Calculated properties

Within GGA-PBEsol, YCoNiB2 (I-4m2, no. 119) is found to have a lowest q = 0 optical phonon frequency ν_opt (minus sign if imaginary) of 173.4 1/cm, a ρab (phonon-limited, 300 K) of 24.19 micro-ohm cm, a phonon resistivity ρph parallel to c at T = 300 K of 13.55 micro-ohm cm, an electron-phonon interaction constant lambda of 0.433 and a mean free path of electrons at 300 K of 6.459 nm. C12H16Br2CuN4O2 (P-1) was studied in r2SCAN+rVV10, where its electron occupation of the 2p subshell per carbon atom equals 2.6, its barycentre of the filled part of the C 2p band referenced to the valence band edge Ev equals -5.60 eV, its electron occupation of the 2p subshell per oxygen atom equals 4.2, its barycentre of the filled part of the O 2p band referenced to the valence band edge Ev equals -5.12 eV, its electron occupation of the 4p subshell per bromine atom equals 5.6 and its barycentre of the filled part of the Br 4p band referenced to the valence band edge Ev equals -1.46 eV. MoSeS (P-3m1, no. 164) was studied in r2SCAN+rVV10, where its 1D u_rms(Mo) at 0 K equals 0.032 Å, its 1D u_rms(Se) at 0 K equals 0.037 Å and its 1D u_rms(S) at 0 K equals 0.045 Å. PbGaBrCl2 (P2_1/m, no. 11) was studied in r2SCAN+rVV10, where its lead electric field gradient (Vzz) equals 2.24 ×10²¹ V/m², its quadrupole asymmetry parameter for lead equals 0.37, its gallium electric field gradient (Vzz) equals -3.03 ×10²¹ V/m², its quadrupole asymmetry parameter for gallium equals 0.50, its magnitude of CQ(Ga) equals 12.5 MHz and its maximum gallium nuclear quadrupole resonance (NQR) frequency equals 6.53 MHz. CaPd2Si2 (I4/mmm, no. 139) was studied in r²SCAN, where its λe-ph equals 0.44, its relative contribution of the three lowest phonon branches to λ equals 41 %, its superconducting transition temperature equals 0.61 K, its Tc (anisotropic) equals 0.71 K, its McMillan Tc equals 0.75 K and its Tc^AD equals 0.76 K. Within r2SCAN+rVV10, Cs2Pu2HfSe6 (C2/m) is found to have an average partial charge on cesium by Bader partitioning of 0.80 e, an average partial charge on plutonium by Bader partitioning of 1.73 e, an average partial charge on hafnium by Bader partitioning of 2.13 e and an average partial charge on selenium by Bader partitioning of -1.20 e. Hf2V3Mn (R-3m, no. 166) was studied in r2SCAN with spin–orbit coupling, where its μ_orb of Hf (spins ∥ c) equals -0.001 μB, its μ_orb of V (spins ∥ c) equals -0.027 μB and its μ_orb of Mn (spins ∥ a) equals -0.003 μB. monoclinic Nb6C5 (C2/m, no. 12) was studied in r²SCAN, where its mean vibrational wavenumber of the Nb sublattice equals 213 1/cm and its mean vibrational wavenumber of the C sublattice equals 587 1/cm. Electrons in La2ZnTi2O8 (P-4m2) was studied in r2SCAN with spin–orbit coupling, where its peak thermoelectric power factor per relaxation time at 300 K equals 9.1 ×10¹⁰ W/(m K² s), its peak thermoelectric power factor per relaxation time at 600 K equals 17 ×10¹⁰ W/(m K² s) and its peak thermoelectric power factor per relaxation time at 900 K equals 25 ×10¹⁰ W/(m K² s). Within r²SCAN, Zr3NiIr2Zn2Al (Amm2) is found to have a mean atoms-in-molecules (AIM) basin volume for Zr of 13.5 Å^3, a mean atoms-in-molecules (AIM) basin volume for Ni of 18.9 Å^3, a mean atoms-in-molecules (AIM) basin volume for Ir of 25.5 Å^3, a mean atoms-in-molecules (AIM) basin volume for Zn of 15.0 Å^3 and a mean atoms-in-molecules (AIM) basin volume for Al of 8.9 Å^3. Within HSE, Cd2FeGeO4 (P1, no. 1) is found to have a calculated band-gap energy of 1.66 eV. YCu3S3 (R-3, no. 148) (element: Cu, temperature: 600, vacancies: 0) was studied in PET-MAD corrected by r2SCAN, by classical dynamics (remark: from a line fitted to a curved Arrhenius plot), where its Ea for Cu diffusion (perfect lattice, DFT-corrected MLIP-MD) equals 0.64 eV. Within GGA-PBEsol, Pt5Pd4 (001) (Immm, no. 71) (17.5 Å thin film) is found to have a DOS near EF (about ±0.2 eV) of 1.927 states/eV per atom. LiPuClF4 (C2/m, no. 12) was studied in r²SCAN, where its modulus of the Pu atomic spin moment with SO coupling equals 3.30 μB. Ag3Zn3Al (P6_3/m, no. 176) was studied in r²SCAN, where its L* equals 81, its CIELAB a* equals -2, its color parameter b* equals -6 and its chroma C* equals 7. Within r²SCAN, HfCoAl4 (Pmma, no. 51) is found to have an average partial charge on hafnium by Bader partitioning of 1.22 e, an average partial charge on cobalt by Bader partitioning of -4.56 e and an average partial charge on aluminum by Bader partitioning of 0.83 e. Within diffusion Monte Carlo on cohesion (with LDA's fixed nodes, against r2SCAN+rVV10), Sb2OSe2 (C2/m) is found to have a change in cohesive energy on going from DFT to diffusion QMC of -0.17 eV atom⁻¹. Within MACE-MPA-0 (machine-learned potential), VMo2W3 (P4/mmm, no. 123) (with the lattice vectors of VNb2W3) is found to have a lowest q = 0 optical phonon frequency ν_opt (minus sign if imaginary) of 77.40 1/cm. LaYV2O8 (I-4m2, no. 119) (at 600 kelvin) was studied in r²SCAN, where its median free path ℓ of the phonons that carry heat equals 13 nm, its median group velocity vg of the heat carriers equals 3.4 km/s and its median relaxation time τ of the heat carriers equals 3.1 ps. Within r²SCAN, Ca4Al6O13 (I-43m, no. 217) is found to have a frequency of the highest polar LO mode of 907 1/cm. the Cs2O(10-14)/Rb2CaH4(001) heterojunction was studied in r2SCAN+rVV10 with HSE06 band edges, where its valence band offset of Cs2O with respect to Rb2CaH4 equals 1.57 eV and its conduction band offset of Cs2O with respect to Rb2CaH4 equals -0.593 eV. BN (P-6m2) was studied in r2SCAN+rVV10, where its VB1–VB2 splitting equals 0.12 eV. Tl2Tm2PaSe6 (C2/m) was studied in r2SCAN+rVV10 (remark: 4f levels left out), where its convex hull distance ΔE_hull equals 24 meV atom⁻¹, its theoretical density equals 7.17 g/cc, its net magnetic moment excluding 4f moments equals 1 μB per formula unit and its formation enthalpy with spin-orbit coupling equals -1.549 eV atom⁻¹. Li4AgAl (Immm) was studied in r²SCAN, where its bandwidth of hyperbolic dispersion equals 0.00 eV and its absorptive part ε2 of the interband dielectric function averaged from 800 to 2500 nm equals 37.